Calculated properties

When CuAg₃Zn₂Si₂S₈ [No. 1] is calculated with GGA-PBEsol, the unit cell volume (Z = 1) is 311.6 Å³ and the volume per atom is 19.47 Å³.

When Ge₃Si₅ [No. 215] is calculated with r²SCAN, the conventional cell volume is 168.0 Å³, the number of formula units Z is 1 and the volume per atom is 21.00 Å³.

We ran r2SCAN+rVV10 on YSbBr₃ [No. 147] and found that its conventional cell volume is 1051 Å³, its number of atoms in the cell is 30 and its volume per atom is 35.02 Å³.

We ran GGA-PBEsol on Li₃TaSe₂Te₂ [No. 8] and found that its cell volume V is 517.1 Å³ and its number of atoms in the cell is 16.

We ran SOGGA11 on M-YTaO4 [C2/c] and found that its volume of the unit cell is 304.1 Å³ and its number of atoms in the cell is 24.

We ran r²SCAN on HfTi₂Ni₂ [No. 12] and found that its unit cell volume is 309.4 Å³, its number of formula units Z is 4 and its volume per atom is 15.47 Å³.

We ran GGA-PBE on RhCo₂NiAl₄ [No. 123] and found that its unit-cell volume is 98.04 Å³ and its number of formula units Z is 1.

When Heusler Co₂FeGe is calculated with SevenNet-l3i5 (machine-learned potential), the unit-cell volume (16 atoms) is 188.6 Å³.

When carobbiite (KF) is calculated with revPBE+D3(BJ), the conventional cell volume (8 atoms) is 154.4 Å³ and the volume per atom is 19.30 Å³.

We ran GGA-PBE on CuInP2S6 [Cc] and found that its conventional cell volume (Z = 4) is 988.4 Å³.

We ran r²SCAN on IrCo₂PtSi₄ [No. 6] and found that its cell volume V (8 atoms) is 104.7 Å³.

We ran r2SCAN+rVV10 on Y₈SiP₃Te₄ [No. 166] and found that its cell volume (hexagonal axes) is 1249 Å³ and its number of formula units Z is 3.